First-principles data

orthorhombic AgCo (Cmmm, orthorhombic)
functional: SevenNet-l3i5 (machine-learned potential)
cell volume: 232.4 Å³
number of atoms in the cell: 16

tetragonal Hg₃Mg₃S₄Se₂ (P4mm, tetragonal)
functional: BEEF-vdW
unit cell volume (Z = 1): 258.1 Å³

CdZn3Te4 (I-42m)
functional: HSE06 hybrid DFT
unit cell volume: 488.3 Å³
number of atoms in the cell: 16

NaV2O4 (Fd-3m)
functional: r2SCAN meta-GGA
unit cell volume: 620.7 Å³
number of atoms in the cell: 56